At the HSE06 level, Rb2(IO3)(NO3) (Cm) shows a calculated smallest valence-to-conduction band separation at the same k-point of 4.06 eV.

According to r2SCAN, PtLaSb (#160) has a crystal density of 9.29 g/cc, a formation energy with respect to competing phases of 38 meV atom⁻¹, a cohesive energy per atom of 5.35 eV/atom and an electronic density of states at the Fermi level N(E$_{F}$) of 0.02 per eV per atom.

At the r2SCAN level, CaN8 (I4/mmm) shows a magnetic moment per atom of 0.0 μB/atom.

At the PBEsol, Reuss's bound at 300 K level, MgB$_{2}$C$_{2}$ (#58) shows a PBEsol-calculated K$_{Reuss}$ at 300 K of 112 GPa.

At the r2SCAN, for the best-conducting or the mean polarisation level, Zr$_{3}$ScS$_{6}$ (#12) shows a ħω_p of the lowest plasmon (most conductive polarisation or polarisation average) of 19.99 eV.

According to r2SCAN+U, CoMnFeO4 (Imma) has a crystal density of 5.13 g/cc.

At the r2SCAN level, MnFe3N4 (P3m1) shows a crystal density of 5.27 g/cc, a formation energy with respect to competing phases of 67 meV atom⁻¹, a cohesive energy per atom of 4.74 eV/atom and an electronic density of states at the Fermi level N(E$_{F}$) of 0.33 per eV per atom.

According to r2SCAN, CoTa$_{2}$ (#140) has a calculated energy band gap of 0.0 eV. Experiment gives CoTa2 (I4/mcm) a band gap of 0 eV (C16, a metal, no gap).

At the time-dependent LDA level, SrPa2Pt3P3 (P-6m2) shows an energy loss at the strongest EEL peak by time-dependent density functional theory of 29.1 eV.

At the PBEsol, with the gap widened to HSE06's level, ZnLiRbO$_{2}$ (#119) shows a high-frequency dielectric constant with the band gap corrected to the HSE06 value of 3.1 and a static dielectric constant with the band gap corrected to the HSE06 value of 15.6.

At the a calculation of effective masses (r2SCAN on HSE06's structure, without spin-orbit coupling) level, ScLuN$_{2}$ (#123) shows a ⟨m$_{h}$*⟩ of 0.42 m_0, an electron density-of-states effective mass of 0.58 m_0, a m*$_{e}$ along the lightest axis of 0.20 m_0, an electron effective mass in the heaviest direction of 0.21 m_0, an energy separation to the next conduction band at the CBM of 2.61 eV and a DOS effective mass m$_{d}$* for holes of 0.72 m_0.

At the r2SCAN, from the optical spectrum level, K2Lu3Zn6Ge4 (P-3m1) (wavelength: 633, thickness: 10) shows an intraband plasma energy ħω_p of 3.01 eV.

At the PBE level, CsBa2Sn6 (P-3m1) shows a magnetic moment per atom of 0.0 μB/atom.

At the r2SCAN level, Mn$_{2}$MgSrGe$_{2}$ (#129) shows a crystal density of 4.64 g/cc, a formation energy with respect to competing phases of 59 meV atom⁻¹ and a cohesive energy per atom of 3.35 eV/atom.

According to r2SCAN, 2H-TaLiS$_{2}$ has a shear modulus μ of 61 GPa and a modulus of elasticity of 150 GPa.

According to r2SCAN, RuTaSi (#62) has a ΔE$_{f}$ of -0.7 eV/atom.

According to r2SCAN, Ni$_{4}$MgSr (#216) has a crystal density of 6.46 g/cc, a cohesive energy per atom of 3.67 eV/atom and an electronic density of states at the Fermi level N(E$_{F}$) of 0.70 per eV per atom.

At the r2SCAN level, hcp Ti (ε$_{biax}$ = -3.6% in the (0001) plane) shows an intrinsic resistivity at 300 K of 45 μΩ cm. As measured, unstrained Ti (α, hcp, P63/mmc) has a resistivity of 42 μΩ cm (293 K).

At the optB88-vdW level, PtCoGeSi (#26) shows a calculated energy band gap of 0.0 eV.

According to HSEsol, ordered Mg$_{0.8}$Cd$_{0.2}$S (#166) has a ΔE$_{f}$ of -1.4 eV/atom.

According to r2SCAN+rVV10, MnLiH$_{2}$F$_{6}$ (#2) (remark: the magnetic order is undecided) has a magnetic moment per atom of 0.0 μB/atom.

At the HSE06 level, Ga$_{2}$CuTe$_{3}$I (#8) shows a calculated smallest valence-to-conduction band separation at the same k-point of 1.37 eV.

At the r2SCAN level, PdSO$_{4}$ (#15) shows a ΔE$_{f}$ of -1.1 eV/atom.

At the r2SCAN level, Re$_{2}$ErSi$_{2}$ (#59) (remark: 4f moments left out) shows a magnetic moment per atom of 0.0 μB/atom.

According to r2SCAN, MoNbTaP$_{3}$ (#156) has a ΔE$_{f}$ of -0.9 eV/atom.

At the r2SCAN level, Cs2Al[B(OH)4](OH)4 (P4/n) shows a ΔE$_{f}$ of -1.7 eV/atom.

At the r2SCAN, from the optical spectrum level, TlSr (#221) shows an intraband plasma energy ħω_p of 5.77 eV.

At the PBEsol level, Al$_{3}$BN$_{2}$P$_{2}$ (#115) (remark: doubtful: the gap is so narrow that the bands may be inverted) shows a harmonic average of the effective mass of holes over crystal directions of 0.423 m_0.

At the r2SCAN level, Mg$_{2}$GeS$_{4}$ (#62) shows a calculated energy band gap of 2.8 eV.

At the r2SCAN level, SnInAu$_{2}$ (#187) shows a V/N of 22 Å3/atom.

According to r2SCAN, NbSiAs (P4/nmm) (at 4 GPa) has an average DOS within approximately ±0.2 eV of the Fermi level of 0.174 states/eV per atom, an orientationally averaged unscreened plasma frequency of 2.216 eV, an unscreened plasma energy in the basal plane of 2.288 eV, an intraband plasma energy for polarisation parallel to the c axis of 2.064 eV, a product of resistivity and electron mean free path, averaged over directions of 47.63 10⁻¹⁶ Ω m² and a basal-plane resistivity scaling figure of merit (ρ$_{0λ}$) of 43.92 10⁻¹⁶ Ω m².

According to r2SCAN, Os$_{2}$LaSi$_{2}$B (#123) has a V/N of 16 Å3/atom.